compound, space group, method, "electrons per atom (filled shells, La 5d)", "band centre from the Fermi level (filled shells, La 5d) [eV]", "electrons per atom (filled shells, La 4f)", "band centre from the Fermi level (filled shells, La 4f) [eV]", "electrons per atom (filled shells, Rh 4d)", "band centre from the Fermi level (filled shells, Rh 4d) [eV]"
La3Rh3Ga8, Immm, r²SCAN, 2.1, -2.63, 0.2, -1.69, 8.3, -2.43